PBEsol predicts that NiCuAl (I4mm) has a heat of formation of -0.35 eV/atom.
GFN1-xTB (tight binding) predicts that InB3P4 (P-4m2) has a lowest zone-centre optic mode frequency (negative when imaginary) of -82.47 1/cm.
r2SCAN predicts that ZnSO4 (I-4, tetragonal) has a dimensionless Fröhlich parameter α (electrons) of 2.81, a large electron polaron binding energy of 156.1 meV, a mean longitudinal optical phonon energy ħω_LO of 54 meV, an optical dielectric constant entering the Fröhlich polaron model of 2.33 and a static relative permittivity εs entering the polaron model of 4.6.
r2SCAN predicts that TiHfCN (P3m1, trigonal) has a heat of formation of -1.29 eV/atom.
optB86b-vdW gives Ca2C2AsN3 (C2, monoclinic) a calculated minimum vertical gap between the valence and conduction bands of 0.58 eV.
r2SCAN predicts that LaMgAs2 (P4/nmm) (no spin) has a density ρ of 5.42 g/cm³, an E_coh per atom of 3.93 eV/atom and a density of states at the Fermi energy of 0.27 per eV per atom.
When Li5SiN3 (cubic, Ia-3) is measured, the density is 2.21 g/cm³ (X-ray). PBE predicts that Li5SiN3 (C2/m, monoclinic) has a density ρ of 2.18 g/cm³ and an E_coh per atom of 3.92 eV/atom.
PET-OMAD-S (machine-learned potential) predicts that Sc4Ag3Rh (Im-3m, cubic) has an arithmetic mean of the Voigt and Reuss shear moduli of 37.83 GPa, a Young's modulus (Voigt–Reuss–Hill average) of 100.7 GPa, a highest Γ-point phonon frequency of the simulation cell of 243.8 1/cm, an alloy formation enthalpy from the Pm-3m parent compounds ScRh and ScAg of 32.75 meV atom⁻¹, a Poisson's ratio from the Hill-averaged bulk and shear moduli of 0.331 and a longitudinal acoustic velocity (polycrystalline average) of 4.676 km s⁻¹.